* Ti2Nb3Ru (space group P6_3/mmc): DFT (r2SCAN) position of the reflectivity dip 450 nm, reflectance R(λ_dip) 54 %
* LaTiGe (space group I4/mmm): DFT (r2SCAN) position of the reflectivity dip 490 nm, reflectance R(λ_dip) 41 %
* LaNi4Al6 (space group P-6m2): DFT (r2SCAN) position of the reflectivity dip 440 nm, reflectance R(λ_dip) 46 %